Compound	Symmetry	Method	Result
Mn$_{2}$Co$_{2}$Ir$_{2}$AlSi	P-4m2, No. 115	r2SCAN + spin-orbit coupling	magnetic anisotropy constant K -0.83 MJ/m³; E$_{MAE}$ -0.13 meV per magnetic atom; spin-only magnetisation 1.06 T
Na$_{3}$Mn$_{2}$TiSe$_{6}$	C2/m, No. 12	r2SCAN	V$_{zz}$(Mn) 0.34 ×10²¹ V/m²; electric field gradient asymmetry η at the manganese nucleus 0.68; Mn quadrupolar coupling magnitude 2.69 MHz; highest NQR transition frequency for Mn 0.750 MHz; V$_{zz}$(Ti) -0.93 ×10²¹ V/m²; electric field gradient asymmetry η at the titanium nucleus 0.13
Zn$_{3}$S$_{2}$Se	P-4m2, No. 115	HSE06	calculated maximum gap around the Fermi energy 2.871 eV; calculated highest occupied to lowest unoccupied eigenvalue gap 2.871 eV
AuTaF$_{6}$	P4$_{2}$/mcm, No. 132	PBEsol	average volume per atom 15.1 A^3/atom